Simulation summary

- NiRu (R-3m): r2SCAN+rVV10 unit cell volume (hexagonal axes, 6 atoms) 72.36 Å³
- Ba4ZnIn (P4/mmm): r2SCAN+rVV10 unit cell volume (Z = 1) 269.2 Å³, volume per atom 44.87 Å³
- AlW₈B₃ (P422): PET-OMat-S (machine-learned potential) unit cell volume 158.2 Å³, number of atoms in the cell 12
- Bi(HF2)F4 (P-1): r2SCAN+rVV10 unit-cell volume 99.52 Å³, number of atoms in the cell 8
- ordered In₀.₂₅Ga₀.₇₅As₀.₂₅Sb₀.₇₅ (Amm2): PET-OMAD-S (machine-learned potential) cell volume 454.7 Å³, number of atoms in the cell 16, volume per atom 28.42 Å³
- Cs2Pd3US6 (Fmmm): r2SCAN+rVV10 cell volume V (Z = 8) 2505 Å³
- AuAg₃K₄C₈ (Fmmm): SevenNet-0 (machine-learned potential) cell volume V (64 atoms) 1651 Å³
- ZnRuNbHf (I4/mmm): PET-MAD-S 1.6 (machine-learned potential) (remark: doubtful: it relaxed to a cell whose proportions differ from the given one's by over 8%) volume of the conventional unit cell 264.5 Å³, number of atoms in the cell 16
- molybdenum diselenide (R-3m): r2SCAN+rVV10 cell volume V (hexagonal axes, Z = 6) 367.8 Å³, volume per atom 20.43 Å³
- LiSc2Ni (P4/mmm): r2SCAN cell volume 75.35 Å³, number of atoms in the cell 4
- Co₅Sc₂B₄ (Fmmm): r2SCAN cell volume (44 atoms) 454.5 Å³, volume per atom 10.33 Å³
- Pb2ZrSnO6 (P4/mmm): PBE conventional cell volume 144.6 Å³, number of atoms in the cell 10, volume per atom 14.46 Å³
- tin disulfide (I-42d): PBEsol unit cell volume 330.0 Å³, number of atoms in the cell 12, volume per atom 27.50 Å³
- GaCsS₂-mC16 (C2/c): r2SCAN+rVV10 unit cell volume (Z = 4) 482.4 Å³
- Lu₂AsO₂ (I4/mmm): HSEsol unit cell volume 167.7 Å³, number of atoms in the cell 10
- Mo₄Ti₅ (P-3m1): HSE03 cell volume 143.9 Å³, number of atoms in the cell 9